First-principles data

At the r2SCAN meta-GGA level, H8 Mg1 Os1 [No. 82] shows a total magnetic moment per formula unit of 0.00 μB.

According to HSE06 hybrid DFT, delafossite AgGaO2 [No. 166] has a total magnetic moment per formula unit of 0.00 μB.

At the HSE06 hybrid DFT level, KLaYMnO5 [Imm2] (remark: another spin order may be lower) shows a total magnetic moment per formula unit of 4.00 μB.

According to r2SCAN meta-GGA, CoNi2Pd [P4/mmm] has a total magnetic moment per formula unit of 3.65 μB.

At the PBE+U level, Mn4 Ni3 O12 Tl1 [No. 204] (remark: another spin order may be lower) shows a total magnetic moment per formula unit of 18.96 μB.

According to DFT-LDA, Co5 Mo1 [No. 189] has a total magnetic moment per formula unit of 3.54 μB.

According to r2SCAN meta-GGA, SrPtGe [Pnma] has a total magnetic moment per formula unit of 0.00 μB.

According to r2SCAN meta-GGA, HfMnZn2 [Pmm2] has a total magnetic moment per formula unit of 0.00 μB.

According to HSE06+D3, Hf1 O6 Pb2 [No. 136] has a total magnetic moment per formula unit of 0.00 μB.

At the r2SCAN meta-GGA level, Cr1 Nb1 O4 [No. 119] shows a total magnetic moment per formula unit of 3.00 μB.

At the r²SCAN+U level, Co2 O9 Sr3 W1 [No. 1] shows a total magnetic moment per formula unit of 0.00 μB.

At the SCAN level, O2 Te1 V2 [No. 109] (remark: another spin order may be lower) shows a total magnetic moment per formula unit of 3.28 μB.